Computed values

TaSbF10 [P-1], electrons as charge carriers
functional: HSE06+SOC
Seebeck coefficient at 600 K and a carrier concentration of 1e+18 cm⁻³: -612 μV/K
Seebeck coefficient at 600 K and a carrier concentration of 1e+19 cm⁻³: -414 μV/K
Seebeck coefficient at 600 K and a carrier concentration of 1e+20 cm⁻³: -222 μV/K
Seebeck coefficient at 600 K and a carrier concentration of 1e+21 cm⁻³: -59 μV/K

Pa2CdO6 [Immm]
functional: DFT-r2SCAN
CBM effective mass: 2.90 m0

Nb3SBr6Cl [Cm]
functional: r²SCAN+rVV10
E_form: -1.26 eV atom⁻¹

CdRu2Sc3 [P4/mmm]
functional: DFT-r2SCAN
E_form: -0.57 eV atom⁻¹

(11-20) MoVN2 surface [P-6m2], 7.0 Å thick film
functional: DFT-r2SCAN
surface energy per unit area: 2.79 J m-2

GaAuZr [P6_3/mmc]
functional: DFT-r2SCAN
magnetic moment: 0.00 μB/atom

Fe2TiO5 [Cmcm], (001) surface, ending in Fe over O
functional: r²SCAN+U
surface energy per unit area: 1.15 J m-2

Ba4Se3S [R-3m], at 600 K
functional: r²SCAN+rVV10
median mean free path (MFP) of heat-conducting phonons: 14 nm
median velocity of the phonons responsible for heat conduction: 1.8 km/s
median lifetime of heat-carrying phonons: 8.4 ps